compound; case; method; remark; m*_cond ∥ a at T = 300 K [m_0]; conductivity effective mass along b at 300 K [m_0]; transport effective mass in the c direction at 300 K [m_0]
antimonselite (antimony(III) selenide); hole carriers; PBEsol on HSE06 bands + spin-orbit coupling; -; 5.4; 0.87; 0.53
alpha-germanium monoselenide; conduction-band electrons; PBEsol on HSE06 bands + spin-orbit coupling; Along at least one direction, the mobility isn't converged; 0.31; 0.97; 0.85